First-principles data

## Mo2SiO7 in P-1
r2SCAN+rVV10 results
M_tot: 0.00 μB per formula unit

## V-Fe-Rh compound VFeRh₂ in P4/mmm
r2SCAN results
total spin moment: 2.38 μB/formula unit

## D022 Mn3Ga in I4/mmm
LDA results
net moment per formula unit: 1.41 μB

## thallium scandium vanadium selenide Tl₃Sc₂VSe₆ in C2/m
r2SCAN+rVV10 results
total spin moment: 2.0 μB per formula unit

## Li-Ti-Ir compound LiTiIr₂ in Cmcm
r2SCAN results
total magnetic moment: 0.00 μB per formula unit

## AgCu4(AsO4)3 in C2/c
r2SCAN results
total spin moment per formula unit: 0.00 μB

## D03 Fe₃Ga
r2SCAN+D4 results
magnetic moment: 7.61 μB/formula unit

## chromium telluride CrTe₂ in Pa3̄
LDA results
remark: other calculations of this phase find no net moment
total magnetic moment: 2.3 μB per formula unit